Calculated properties

| compound | symmetry | functional | result |
|---|---|---|---|
| Fe$_2$CoO$_4$ | #227 | PBE+U | magnetic moment 13.00 μB/formula unit |
| CoCsO$_2$ | #43 | HSE06 | magnetic moment 0.00 μB per formula unit |
| Sc9In3N2 | P-3m1 | r²SCAN | net moment per formula unit 2.58 μB |
| Ba$_3$VO$_6$B | #14 | r²SCAN+U | magnetic moment 0.00 μB/formula unit |